Simulation summary

r2SCAN+D3(BJ) run on LaAuSn [P6₃mc, No. 186] finished: unit cell volume (6 atoms) = 155.1 Å³
r2SCAN+rVV10 run on RhSe2Cl7 [P21/c] finished: cell volume (40 atoms) = 1045 Å³
r²SCAN run on NaLi₂O₉ [Imm2, No. 44] finished: unit cell volume = 248.7 Å³, number of atoms in the cell = 24
r²SCAN run on Pd₃Bi₂Se₂ [C2/m, No. 12] finished: cell volume V (Z = 4) = 624.4 Å³